Simulation summary

Sr3ZrSi2O9 (No. 14) by r2SCAN meta-GGA => minimum silicon–oxygen bond distance d_min 1.61 Å, minimum zirconium–oxygen bond distance d_min 1.98 Å, minimum strontium–oxygen bond distance d_min 2.46 Å
ThCd2 (No. 191) by r2SCAN meta-GGA => V/N 25.4 Å³/atom
La2CoCrO6 (No. 14) by r²SCAN+U (remark: without LO-TO splitting) => maximum zone-center phonon frequency (no LO-TO splitting) 692 cm^-1
Cs2LiScBi2 (No. 72) by r²SCAN+rVV10 => m_e* 2.50 mₑ
TbNiIn2 (No. 63) by r²SCAN+rVV10 => V/N 20.3 Å³/atom
Fe2WAl (Fm-3m) by DFT (PBEsol) => bulk modulus B 245 GPa
lutetium calcium oxyborate (No. 8) by r2SCAN meta-GGA => Ca RMS displacement per axis at 0 K 0.049 Å, Lu RMS displacement per axis at 0 K 0.031 Å, B RMS displacement per axis at 0 K 0.053 Å, O RMS displacement per axis at 0 K 0.061 Å
Zn2ScSbO6 (No. 146) by r2SCAN meta-GGA => lattice contribution to the thermal conductivity at 300 K, maximized over direction (Boltzmann equation, r2SCAN functional) 4.72 W m-1 K-1
CdZnSe2 (No. 156), Se interstitial, defect formation energy minimized over growth conditions by r²SCAN+rVV10 with HSE06 band edges => energy of defect formation with the Fermi level at the gap centre 1.31 eV
SrMoNiP2 (No. 119) by r2SCAN meta-GGA => maximum ρλ over the transport axes 27.0 ×10⁻¹⁶ Ω m²
Fe5Ni (No. 123), +3% axial strain in the [001] direction by r2SCAN meta-GGA (remark: not the ground state) => wavenumber of the lowest-lying optical phonon at the Brillouin zone centre (negative if imaginary) 78.30 cm^-1
Ta4CoSi (No. 97), uniaxially strained by +1.6% along [110], zero transverse strain by r2SCAN meta-GGA => wavenumber of the lowest-lying optical phonon at the Brillouin zone centre (negative if imaginary) 90.27 cm^-1
Ag3TiF7 (No. 160), electrons as charge carriers by HSE06 with spin–orbit coupling => Seebeck coefficient α for a doping density of 1e+18/cm³ at 300 K -446 μV/K, Seebeck coefficient α for a doping density of 1e+19/cm³ at 300 K -253 μV/K, Seebeck coefficient α for a doping density of 1e+20/cm³ at 300 K -92 μV/K, Seebeck coefficient α for a doping density of 1e+21/cm³ at 300 K -21 μV/K
HgPdSe2 (No. 12) by r²SCAN+rVV10 => number of 5d electrons per mercury atom in filled states 9.9, Hg 5d-band center vs. VBM (occupied states) -6.87 eV, number of 4d electrons per palladium atom in filled states 9.0, Pd 4d-band center vs. VBM (occupied states) -2.26 eV, number of 4p electrons per selenium atom in filled states 4.6, Se 4p-band center vs. VBM (occupied states) -2.86 eV
scheelite-type barium tungstate by r²SCAN+rVV10 => crystal density 6.45 g/cc, formation energy with respect to competing phases -67 meV atom⁻¹, cohesion energy 6.57 eV per atom [measured: density = 6.4 g/cm³ (tetragonal)]
Y2RhIrAl (No. 44) by PBEsol with spin–orbit coupling => TCR at 300 K 0.35 % per K, 77 K resistivity 8.6 μΩ·cm, 300 K resistivity of a 8 nm line along the most conductive of the three axes 30 μΩ·cm, current-weighted average electron MFP ⟨ℓ⟩ at 300 K 5.1 nm, Drude momentum relaxation time at 300 K 11 fs, κ_e (Wiedemann–Franz, 300 K) 15 W m-1 K-1
Hf2ZrAl (1 0 1) (No. 123), outermost layer a half-occupied layer of HfAl, subsurface HfZr by r2SCAN meta-GGA => vertical relaxation of surface hafnium (negative towards the centre of the slab) -0.15 Å, vertical relaxation of surface aluminum (negative towards the centre of the slab) -0.13 Å
BaYAgSe3 (1 0 -1) (No. 11), outermost layer Ba, subsurface Se by r²SCAN+rVV10 => surface energy γ 0.76 J/m2
Bi1.429Sb2.571GeTe7 (P-3m1), random alloy by r²SCAN+rVV10 => mixing energy per atom (ΔE_mix) 0.7 meV atom⁻¹, regular-solution coefficient of the mixing energy 0.009 eV per shared site, crystal density 6.74 g/cc, relative volume deviation from Vegard's law 0.3 %
amorphous Te33.33O66.67, substitutional As on the Te site by HSE06 hybrid DFT (remark: this method failed its lab check; a learned potential made the glass) => σ of ε(+1/0) − E_VBM over sites 0.40 eV, σ of ε(0/-1) − E_VBM over sites 0.29 eV, σ of ε(+1/-1) − E_VBM over sites 0.32 eV
Pb2SnHgS4 (P2/m) by MACE-MPA-0 (machine-learned potential) => wavenumber of the lowest-lying optical phonon at the Brillouin zone centre (negative if imaginary) -64.23 cm^-1
Ca5SnSe6 (No. 12) by r²SCAN+rVV10 => ⟨V_Bader⟩(Ca) 13.9 Å^3, ⟨V_Bader⟩(Sn) 23.1 Å^3, ⟨V_Bader⟩(Se) 36.9 Å^3
FeCoRu2As8 (P2/m) by r2SCAN meta-GGA => E_f -0.33 eV per atom
Cr3ZnN (2 1 0) (No. 115) by r2SCAN meta-GGA => electron work function 3.99 eV
ZnSnSbP (I212121) by r²SCAN+rVV10 => shear modulus G 32.8 GPa, E 83.4 GPa, negative ratio of transverse to axial strain 0.27, crystal density 5.29 g/cc, hydrostatic bulk modulus 60.5 GPa, universal anisotropy 0.53
SrMnAs2 (No. 129) by r2SCAN meta-GGA => lightness (L*) 63, a* 0.00, CIE 1976 b* coordinate 0.00, C*_ab 0.00
Fm-3m CeO2(110) on R3c BiAlO3(11-20) by r²SCAN+rVV10 => shortest film–substrate distance 2.14 Å
Cs2RbIrO4 (I-4m2) by HSE06 hybrid DFT => max abs(m) in Ir atomic spheres 0.69 Bohr magnetons, max abs(m) in O atomic spheres 0.22 Bohr magnetons
β-gallium(III) oxide, pair made of a Ga-site vacancy and substitutional Ca on the Ga site by r2SCAN meta-GGA (remark: Ca_Ga–v_Ga(+3) can rearrange into a lower defect; the host may rearrange around Ca_Ga–v_Ga(+3); Ca_Ga–v_Ga can rearrange into a lower defect) => metastable charge-state transition level (3+/2+) referenced to the VBM -0.55 eV
scheelite-type calcium molybdate, (001)-plane biaxial strain: +1% by r2SCAN meta-GGA => wavenumber of the lowest-lying optical phonon at the Brillouin zone centre (negative if imaginary) 117.7 cm^-1, average high-frequency dielectric constant 3.716, static refractive index n(0) averaged over directions 1.928, birefringence Δn (n_e − n_o) 0.000 [measured: unstrained CaMoO4 (I41/a): refractive index = 1.97; unstrained CaMoO4 (powellite, I41/a): size of the birefringence = 0.011 (at 589 nm)]
Ba5In2Se6 (No. 166) by r2SCAN meta-GGA => crystal density 5.09 g/cc, formation energy with respect to competing phases 30 meV atom⁻¹, cohesion energy 4.23 eV per atom
amorphous Al0.7Er0.3O1.5 on top of gallium arsenide by dielectric-dependent PBE0 (remark: a learned potential made the glass; this method failed its lab check; 4f levels left out) => calculated E_g,ins 6.624 eV